First-principles data

formula, symmetry, case, theory, remark, result, experiment
α-quartz GeO2, P3121, Al on Ge's site next to Al on Ge's site, HSE06 hybrid DFT, the host may rearrange around Al_Ge–Al_Ge(+1); a lower state of Al_Ge–Al_Ge(+1) may be missing, (-/+) transition level above the valence band 1.49 eV; (-/+) transition level below the conduction band 3.98 eV, -
β-Si3N4, P63/m, Ge on Si's site next to P on Si's site, PBE0, Ge_Si–P_Si(-3) has rearranged away from the named sites; some electrons of Ge_Si–P_Si(-3) may be the host's own; Ge_Si–P_Si(-5) has rearranged away from the named sites; some electrons of Ge_Si–P_Si(-5) may be the host's own; Ge_Si–P_Si(-5) may not be converged, (5-/3-) transition level above the valence band 5.97 eV, -
orthorhombic BaGeOF4, Pbcm, Ba-site K, r2SCAN with HSE06 band edges, further charges may be stable, acceptor ionization energy (-/0) 1.73 eV; (-/0) acceptor level below the conduction band 4.55 eV, -
24R-SiC, -, "C-site B, Wyckoff position 3a (0, 0, 0.24)", HSE06 hybrid DFT, -, (0/+) donor level above the valence band 0.00 eV; donor ionization energy (0/+) 2.60 eV; acceptor ionization energy (-/0) 0.83 eV; (-/0) acceptor level below the conduction band 1.78 eV, "SiC (6H, P63mc): defect level above the valence band = 0.27 eV (for B, acceptor), defect level above the valence band = 0.698 eV (for B, acceptor)"
monoclinic LaTa3O9, C2/m, Ta-on-La antisite, HSE06 hybrid DFT, further charges may be stable, (+/2+) double donor level above the valence band 3.14 eV; (+/2+) double donor level below the conduction band 0.65 eV, -
tetragonal AgCuZnSnTe4, I-4, Sn-site Al, r2SCAN+rVV10 with HSE06 band edges, -, acceptor ionization energy (-/0) 0.06 eV; (-/0) acceptor level below the conduction band 0.38 eV, -
orthorhombic SrTeO4, Pbcn, "vacancy on the O sublattice, on the 8d position, fractional coordinates 0.21, 0.33, 0.13", r2SCAN with HSE06 band edges, further charges may be stable, (+/2+) double donor level above the valence band 1.48 eV; (+/2+) double donor level below the conduction band 2.84 eV; (0/+) donor level above the valence band 1.70 eV; donor ionization energy (0/+) 2.62 eV, -
InGa2N3, Cmc21, "N vacancy, site 4a at 0 0.19 0.59", HSE06 hybrid DFT, further charges may be stable, (+/3+) transition level above the valence band 0.28 eV; (+/3+) transition level below the conduction band 1.88 eV; (0/+) donor level above the valence band 2.15 eV; donor ionization energy (0/+) 0.02 eV, -
m-ZrO2, -, complex of O-site C and the H interstitial, PBE0, -, (+/3+) transition level above the valence band 3.09 eV; (-/+) transition level above the valence band 3.30 eV; (3-/-) transition level above the valence band 5.34 eV, -
ZnAlAsSe, R3m, C on As's site, DD-RSH-CAM, -, acceptor ionization energy (-/0) 0.08 eV; (-/0) acceptor level below the conduction band 2.76 eV, -
orthorhombic CaMgB14, Imma, vacancy on the Ca sublattice, HSE06 hybrid DFT, -, (0/+) donor level above the valence band 0.28 eV; donor ionization energy (0/+) 1.49 eV; acceptor ionization energy (-/0) 0.75 eV; (-/0) acceptor level below the conduction band 1.02 eV; (2-/-) double acceptor level above the valence band 1.21 eV; (2-/-) double acceptor level below the conduction band 0.57 eV, -
NiAs-type MgTe, P63/mmc, Sc on Mg's site, r2SCAN+rVV10 with HSE06 band edges, -, (0/+) donor level above the valence band 1.50 eV; donor ionization energy (0/+) 0.01 eV, -